## glassy Al0.74Si0.18Ba0.08O0.874N0.45
r²SCAN+rVV10 results
remark: a learned potential made the glass
average BEC of Al: 2.63 e
average BEC of Ba: 2.70 e
average BEC of N: -2.25 e
average BEC of O: -1.95 e
average BEC of Si: 3.04 e

## glassy 65B2O3·35Na2O
r²SCAN+rVV10 results
remark: a learned potential made the glass
average BEC of B: 2.06 e
average BEC of Na: 1.08 e
average BEC of O: -1.49 e